Calculated properties

Compound	Space group	System	Theory	Remark	Result
Pd3Si	Pm-3m	-	SCAN	-	density of electronic states g(E) within roughly 0.2 eV on either side of the Fermi level 0.269 states/eV per atom; mean Fermi speed 2.444 10⁵ m/s
Ti-Ga compound TiGa	P4/mmm	with the lattice vectors of TiAl	LDA	doubtful	density of electronic states g(E) within roughly 0.2 eV on either side of the Fermi level 0.866 states/eV per atom
AISe (AgInSe2)	R-3m	+0.75% equibiaxial strain in (11-20)	optB88-vdW	-	density of electronic states g(E) within roughly 0.2 eV on either side of the Fermi level 0.343 states/eV per atom; mean Fermi speed 3.942 10⁵ m/s
Ta6AlGaP	P-6	on the lattice of Zr6AlGaP	HSEsol	-	density of electronic states g(E) within roughly 0.2 eV on either side of the Fermi level 0.448 states/eV per atom
hafnium nickel antimonide (HfNi6Sb)	P4/mmm	-	r2SCAN	-	density of electronic states g(E) within roughly 0.2 eV on either side of the Fermi level 0.464 states/eV per atom
tungsten digermanide (WGe2)	I4/mmm	+1.2% equibiaxial strain in (110)	HSE06	-	density of electronic states g(E) within roughly 0.2 eV on either side of the Fermi level 0.127 states/eV per atom; strain energy 6.513 meV/atom; direction-averaged in-plane stress σip (positive for tension) 5.660 GPa
Ca-Ag-Zn compound CaAg4Zn2	I4/mmm	(100)-oriented surface, 10.4 Å thick film	r²SCAN+rVV10	doubtful	density of electronic states g(E) within roughly 0.2 eV on either side of the Fermi level 0.391 states/eV per atom
BaCa2Al	P4/mmm	-	LDA	-	density of electronic states g(E) within roughly 0.2 eV on either side of the Fermi level 1.175 states/eV per atom; mean Fermi speed 2.944 10⁵ m/s
CdZnPb2Sb4	I-4	-	MS0	-	density of electronic states g(E) within roughly 0.2 eV on either side of the Fermi level 0.127 states/eV per atom
Mg-La-Pt-Al compound MgLaPt2Al2	P-3m1	-	LAK	-	density of electronic states g(E) within roughly 0.2 eV on either side of the Fermi level 0.512 states/eV per atom
PtAl3	P-3m1	-	r2SCAN	-	density of electronic states g(E) within roughly 0.2 eV on either side of the Fermi level 0.329 states/eV per atom; mean Fermi speed 7.075 10⁵ m/s; polarization-averaged intraband plasma energy 6.788 eV; unscreened plasma energy in the basal plane 7.121 eV; bulk resistivity × MFP, directional mean 10.47 10⁻¹⁶ Ω m²; ab-plane ρ × λ 10.09 10⁻¹⁶ Ω m²
Ni-Ag-Cu-Al compound NiAgCu4Al2	R3m	-	PBEsol	-	density of electronic states g(E) within roughly 0.2 eV on either side of the Fermi level 0.311 states/eV per atom; G_VRH 32.64 GPa; E_VRH 91.39 GPa; elastic stiffness constant C11 256.6 GPa; elastic stiffness constant C12 117.6 GPa; elastic stiffness constant C13 86.57 GPa